Computed values

With r²SCAN0, we obtain for Lu (P6<sub>3</sub>/mmc, #194) a θ<sub>D</sub> of 222 K. As measured, it has a Debye temperature of 184 K (hcp, from elastic constants).

With SevenNet-l3i5 (machine-learned potential), we obtain for La<sub>2</sub>Rh<sub>4</sub>Si<sub>4</sub>ON (P4/mmm, #123) (1 + 1 superlattice) an enthalpy of formation of -1.18 eV/atom.

With r2SCAN meta-GGA, we obtain for PdSe<sub>2</sub>S<sub>2</sub> (P-1, #2) a plasma energy ħω_p of 3.89 eV, an rms Fermi velocity ⟨v_F²⟩^(1/2) of 5.19 ×10⁵ m/s, a product of electrical resistivity ρ and carrier mean free path λ of 17.9 ×10⁻¹⁶ Ω m², a minimum unscreened plasma frequency of 3.07 eV, a largest principal plasma frequency of 4.50 eV and a ρλ along the most favorable axis of 14.1 ×10⁻¹⁶ Ω m².

Calculations on Li<sub>2</sub>O<sub>2</sub> (P-62m, #189) with r2SCAN meta-GGA yield an enthalpy of formation of -1.51 eV/atom. Experimentally, Li2O2 (P63/mmc) has a formation enthalpy of -151.7 kcal/mol (298 K).

With r2SCAN meta-GGA, we obtain for MnFeCo<sub>2</sub> (P4/mmm, #123) a shear modulus G of 125 GPa, an elastic modulus (E) of 311 GPa, a transverse contraction ratio of 0.25, a ρ of 8.27 g/cc, a bulk modulus −V(∂P/∂V) of 205 GPa and an elastic anisotropy (universal index) of 0.29.

Calculations on a cubic NiSi<sub>2</sub>(111)/trigonal SnSe<sub>2</sub>(0001) Schottky contact with r²SCAN+rVV10 with HSE06 band edges (remark: this method failed a lab check: a barrier's change between two metals on one substrate) yield an n-type SBH of 0.08 eV and a p-type SBH of 1.19 eV.

Calculations on La<sub>4</sub>Ni<sub>3</sub>Zn (Pmm2, #25) with r2SCAN meta-GGA yield a bandwidth of hyperbolic dispersion of 0.00 eV and a mean interband ε″ (800–2500 nm) of 41.

With r2SCAN meta-GGA, we obtain for Si(001) covered by Ir<sub>2</sub>Si an interfacial energy per unit area (γ<sub>int</sub>) of 0.0640 J m⁻².